First-principles data

Cu3Se2 [P-421m, no. 113]
functional: DFT (r2SCAN)
remark: metallic, and in good metals electrons carry most of the heat
ratio of bulk modulus to shear modulus: 3.34
v_l: 4.17 km/s
S-wave velocity V_S: 1.93 km/s
average speed of sound: 2.17 km/s
θ_Debye: 250 K
minimum lattice thermal conductivity: 0.67 W m⁻¹ K⁻¹

Al3GaIr2Ca2 [Cm, no. 8]
functional: DFT (r2SCAN)
volume-normalized absorption cross section of a small nanosphere in water (400–700 nm): 25 μm²/μm³
volume-normalized absorption cross section of a small nanosphere in water (700–1350 nm): 6.1 μm²/μm³

RuV3 [Immm, no. 71]
functional: hybrid DFT (HSE06)
calculated E_gap: 0.00 eV

Na3DyCl6 [P21/c], Hf on Dy's site, in the growth that favours it most
functional: r2SCAN+rVV10 with HSE06 band edges
remark: further charges may be stable
formation energy for E_F in the middle of the band gap: -0.62 eV

CuAl2-type Sn2Fe, (101) face, terminated by Sn over Fe
functional: DFT (r2SCAN)
surface energy γ: 0.75 J/m^2

NbTaC [P3m1, no. 156], (11-20) face, 4.7 Å film
functional: hybrid DFT (HSE06)
remark: doubtful: it includes the strain energy of another functional's geometry
surface energy γ: 3.53 J/m^2

YFe2B2 [I4/mmm], (103) surface, ending in Fe over B
functional: DFT (r2SCAN)
outward displacement of the outermost Fe atoms relative to the slab centre: -0.16 angstrom

ZnN4H8Cl2 [C2/m, no. 12]
functional: r2SCAN + spin-orbit coupling
spin-splitting energy ΔE (VB): 0.00 meV
α (VB spin splitting): 0.00 eV Å
spin-orbit-induced spin splitting in the conduction band: 0.00 meV
linear spin-splitting coefficient of the conduction band: 0.00 eV Å

VZr5C3 [C2/m, no. 12]
functional: DFT (r2SCAN)
volume: 16.2 Å³ per atom

Ca2EuSbO6 [Pc]
functional: DFT (r2SCAN)
distance to the convex hull: 2 meV atom⁻¹
E_coh: 5.34 eV per atom
mass density: 5.63 g/cc
formation energy E_f calculated with spin–orbit coupling (SOC): -2.753 eV per atom

SrPuBr4 [R-3m]
functional: r2SCAN+rVV10 shifted to the HSE06 gap
calculated absorption onset relative to the band gap: 0.04 eV
direct absorption edge (α = 10 μm⁻¹): 1.98 eV
direct optical absorption coefficient α at λ = 589 nm: 15 per μm
ideal PCE at 0.5 μm absorber thickness (direct transitions only): 30.4 %

Ga3InO6 [Cm, no. 8], interstitial Ga, in the growth that favours it most
functional: r2SCAN with HSE06 band edges
remark: further charges may be stable; The perfect crystal gains by a distortion that a defect or a carrier set off in another calculation, so it is probably unstable at 0 K, and these numbers are for the undistorted form
formation energy (charge +3, Fermi level at VBM): -7.56 eV
formation energy (charge +2, Fermi level at VBM): -4.38 eV
formation energy (charge 0, Fermi level at VBM): 2.22 eV

zincite (ZnO), zinc divacancy
functional: DFT (r2SCAN)
E_bind ((V_Zn–V_Zn)⁻³ from V_Zn⁻² + V_Zn⁻¹, positive means attraction): -0.51 eV

FeGdRbO3 [P21/m, no. 11]
functional: DFT (r2SCAN)
Curie-Weiss temperature θ_CW: -176 K

CaTiO3 (010)/SmSF (001) interface
functional: r2SCAN+rVV10 with HSE06 band edges
remark: 4f levels left out
E_v(CaTiO3) - E_v(SmSF): -3.61 eV
E_c(CaTiO3) - E_c(SmSF): -1.72 eV

PuU3Cs4S8 [R-3m, no. 166]
functional: r2SCAN+rVV10
ρλ along the worst axis: 494 ×10⁻¹⁶ Ω m²
current spin polarization: 100 %

Sc2Au3 [I4/mmm]
functional: DFT (r2SCAN)
Sc–Au nearest-neighbor distance: 2.83 angstrom

Tl3SbS4 [P-1, no. 2]
functional: r2SCAN + spin-orbit coupling
relaxation-time-normalized electrical conductivity of the undoped crystal along its most conductive axis at 900 K: 0.0010 ×10¹⁸ per Ω m s
undoped σ/τ along the second-best conducting axis at 900 K: 0.00078 ×10¹⁸ per Ω m s
undoped electrical conductivity over relaxation time along the third principal axis at 900 K: 0.00071 ×10¹⁸ per Ω m s

MgYbRb2As2 [P-4m2, no. 115]
functional: r2SCAN+rVV10
occupied As 4s band center relative to the valence band maximum: -10.82 eV
electron occupation of the 4p subshell per arsenic atom: 4.4
occupied As 4p band center relative to the valence band maximum: -2.71 eV

MnN2H4F2 [C2/m, no. 12]
functional: r2SCAN+rVV10
spacing between the uppermost valence band and the next one of like spin: 0.90 eV

Ti2Fe4SiGe [P4/nmm, no. 129], 2 + 2 superlattice
functional: PET-OMat-S+D3(BJ) (machine-learned potential)
Hill shear modulus: 150.2 GPa
VRH Young's modulus: 371.6 GPa
polycrystalline Poisson's ratio ν (Hill average): 0.237
polycrystalline longitudinal sound velocity: 7.552 km/s
transverse sound velocity v_t of the polycrystalline aggregate: 4.432 km/s
Debye temperature from elastic constants: 649.9 K

Y3SnS2 [P-3m1]
functional: DFT (r2SCAN)
average partial charge on yttrium by Bader partitioning: 1.69 e
average partial charge on tin by Bader partitioning: -1.68 e
average partial charge on sulfur by Bader partitioning: -1.70 e

RbZn2(BO3)Br2 [R32]
functional: DFT (r2SCAN)
electron–LO-phonon coupling constant α_e: 2.73
binding energy of the electron polaron: 90 meV
electron polaron effective mass: 0.76 mₑ
Fröhlich polaron coupling constant for holes: 7.34
effective longitudinal optical phonon frequency: 32 meV

LaZn5Al7 [Imm2]
functional: DFT (r2SCAN)
optical dielectric constant (real part, 633 nm): -33
imaginary part of the dielectric function at 633 nm: 26